## TlOF (Pnma)
r2SCAN results
unit cell volume (Z = 4): 161.3 Å³

## Mg(OH)Cl (P63mc)
PBE results
unit cell volume: 107.1 Å³
number of atoms in the cell: 8

## Co4RuAl5 (P4/mmm)
r2SCAN results
unit cell volume (10 atoms): 118.2 Å³
volume per atom: 11.82 Å³

## Fe2PtNi (Pmmm)
PBEsol results
unit cell volume: 48.68 Å³
number of formula units Z: 1